DFT results

Measurements on Al2HgTe4 (I-4) find a density of 5.81 g/cm³ (defect chalcopyrite (uncertain)).
Task: estimate the r2SCAN+rVV10 result for defect chalcopyrite Al2HgTe4.
Answer: mass density 5.65 g/cc, formation energy ΔE_cp relative to the most competing phases -33 meV per atom and cohesive energy E_c 3.06 eV atom⁻¹

As measured, YC2 (I4/mmm) has a density of 4.58 g/cm³ (X-ray density) and a cohesive energy of 6.81 eV per atom (tetragonal, atomization energy from thermochemical data at 298 K).
Task: estimate the DFT (PBE) result for tetragonal YC2 (I4/mmm).
Answer: mass density 4.48 g/cc, formation energy ΔE_cp relative to the most competing phases 63 meV per atom, cohesive energy E_c 6.85 eV atom⁻¹ and density of states at the Fermi level 0.26 per eV per atom

Task: estimate the r2SCAN meta-GGA result for Cu3Sb (I4/mmm).
Answer: mass density 8.08 g/cc, cohesive energy E_c 3.46 eV atom⁻¹ and density of states at the Fermi level 0.366 per eV per atom

Q: What does r2SCAN meta-GGA give for RaGe3 (P63/mmc)?
A: The mass density is 6.65 g/cc, the formation energy ΔE_cp relative to the most competing phases is 97 meV per atom, the cohesive energy E_c is 3.59 eV atom⁻¹ and the density of states at the Fermi level is 0.28 per eV per atom.

Q: What does DFT (PBE) give for NiY3 (Pnma)?
A: The mass density is 5.11 g/cc, the formation energy ΔE_cp relative to the most competing phases is -18 meV per atom, the cohesive energy E_c is 4.58 eV atom⁻¹ and the density of states at the Fermi level is 1.08 per eV per atom.

Experimentally, Ba2PbO4 (tetragonal, I4/mmm) has a density of 7.34 g/cm³.
Q: What does r2SCAN meta-GGA give for Ba2PbO4 (P42/ncm)?
A: The mass density is 7.26 g/cc, the formation energy ΔE_cp relative to the most competing phases is -25 meV per atom and the cohesive energy E_c is 4.80 eV atom⁻¹.

Q: What does optB86b-vdW give for Pt2TeSe (R3m)?
A: The mass density is 11.58 g/cc, the formation energy ΔE_cp relative to the most competing phases is 38 meV per atom and the density of states at the Fermi level is 0.53 per eV per atom.

Q: What does r2SCAN+rVV10 give for Tl2SeBr6 (I4/m)?
A: The mass density is 5.89 g/cc, the formation energy ΔE_cp relative to the most competing phases is -36 meV per atom and the cohesive energy E_c is 2.37 eV atom⁻¹.

In experiments on Cu2FeSiS4 (Pmn21), the density is 3.85 g/cm³ (orthorhombic, calculated from X-ray cell).
Q: What does r2SCAN meta-GGA give for Cu2FeSiS4 (Pmn21)?
A: The mass density is 3.94 g/cc, the formation energy ΔE_cp relative to the most competing phases is -11 meV per atom and the cohesive energy E_c is 4.19 eV atom⁻¹.

Task: estimate the r2SCAN+D4 result for NdOBr (P4/nmm).
Answer: mass density 6.35 g/cc and formation energy ΔE_cp relative to the most competing phases -144 meV per atom

Q: What does r2SCAN meta-GGA give for Hf3Y4O12 (P-1)?
A: The mass density is 7.20 g/cc, the formation energy ΔE_cp relative to the most competing phases is -16 meV per atom and the cohesive energy E_c is 7.54 eV atom⁻¹.

Q: What does r2SCAN meta-GGA give for PbSb2O6-type SrSb2O6 (P-31m)?
A: The mass density is 5.42 g/cc, the formation energy ΔE_cp relative to the most competing phases is -104 meV per atom and the cohesive energy E_c is 4.74 eV atom⁻¹.